First-principles data

According to vdW-DF-C09, Ag₂GeO₄Pb [I222, #23] (pressurized to 16 GPa) has an average electron effective mass of 0.69 m0.